Calculated properties

Crystal, Symmetry, Functional, Remark, Result
VFeSb, P63/mmc, SevenNet-0 (machine-learned potential), "doubtful: the cells may differ in a second way, such as a distortion that only some of them made, so their differences needn't come from the stated change", conventional cell volume (6 atoms) 87.88 Å³
tetragonal AlGa₂P₂As, I-4m2, GFN1-xTB (tight binding), -, conventional cell volume 269.4 Å³; number of formula units Z 2
monoclinic RuAl₁₆Ga₇In₈O₄₈, C2, r2SCAN meta-GGA, -, conventional cell volume 1850 Å³; number of atoms in the cell 160
orthorhombic Mo₂WTaSi₈, Pmmm, r2SCAN+SOC, -, conventional cell volume 163.7 Å³; number of atoms in the cell 12
monoclinic Sb₂Te₂Se₃, C2/m, DFT-LDA, -, conventional cell volume (14 atoms) 404.1 Å³; volume per atom 28.86 Å³
hexagonal ScPO₄, P6₄22, r2SCAN meta-GGA, -, conventional cell volume (18 atoms) 225.2 Å³
Ga5PN2Sb2, R3m, GGA-PBEsol, -, "conventional cell volume (hexagonal axes, 30 atoms) 579.2 Å³; volume per atom 19.31 Å³"
monoclinic Ga₅InN₆, Cm, GGA-PBEsol, -, conventional cell volume 287.9 Å³; number of formula units Z 2